Calculated properties

crystal; space group; system; method; remark; result
LiNbO3-type O3SnZn; -; Zn monovacancy; HSE06; further charges may be stable; "(3+/2+) CTL below the CBM 2.45 eV; (1+/0) CTL above the VBM 1.11 eV; (1+/0) CTL below the CBM 2.03 eV"
B4Ba2O11Sc2; No. 15; N-for-O substitution, Wyckoff 4e, x = 0, y = 0.58, z = 0.25; r2SCAN with HSE06 band edges; -; "(1+/0) CTL below the CBM 4.77 eV; (0/1-) CTL above the VBM 2.12 eV; (0/1-) CTL below the CBM 3.20 eV"
O6Pb2TiZr; No. 99; Ti-on-Zr antisite; r2SCAN with HSE06 band edges; further charges may be stable; "(4+/0) CTL below the CBM 3.29 eV; (0/1-) CTL above the VBM 3.07 eV; (0/1-) CTL below the CBM 0.40 eV"
monoclinic ZrO2; P21/c; Ti on Zr's site next to a vacancy of O; HSE06; -; "(3+/2+) CTL below the CBM 4.97 eV; (2+/1+) CTL above the VBM 3.18 eV; (2+/1+) CTL below the CBM 2.03 eV; (1+/0) CTL above the VBM 4.17 eV; (1+/0) CTL below the CBM 1.04 eV"
B2CsNbO6; No. 31; F-for-O substitution, Wyck. 2a, frac. coords. 0 0.94 0.39; HSE06; further charges may be stable; (1+/0) CTL below the CBM 0.96 eV
α-BiO4Ta; -; Bi self-interstitial; r2SCAN with HSE06 band edges; further charges may be stable; "(5+/4+) CTL below the CBM 3.67 eV; (4+/3+) CTL above the VBM 0.92 eV; (4+/3+) CTL below the CBM 3.54 eV; (3+/1+) CTL above the VBM 3.01 eV; (3+/1+) CTL below the CBM 1.44 eV"
beta-Ga2O3; No. 12; Ti-for-Ga substitution, Wyckoff position 4i (0.34, 0, 0.19); HSE06; further charges may be stable; (1+/0) CTL below the CBM 0.75 eV
O3W; No. 14; Li interstitial defect; r2SCAN with HSE06 band edges; -; (1+/0) CTL below the CBM 0.02 eV